Calculated properties

Formula & Symmetry & Theory & Fröhlich scattering fraction for electrons in the impurity-free crystal at 600 K [%] & Ratio of the maximum n-type power factor along the best axis to the worst-axis power factor at the same carrier concentration (AMSET, 600 K) & Maximum n-type power factor along the best axis at 600 K (AMSET) [μW/(cm K²)] & Electrical conductivity σ calculated with AMSET for 10¹⁹ cm⁻³ electron doping at 600 K [S/cm] & μ$_{e}$ (n = 10¹⁹ cm⁻³, 600 K, AMSET) [cm²/(V s)] \\
\hline
Cs2Te3 & Cmc21 & AMSET without the carriers' screening of phonons (r2SCAN's bands fitted to HSE06's, with spin-orbit coupling) & 91 & 76.6 & 12.7 & 32 & 20 \\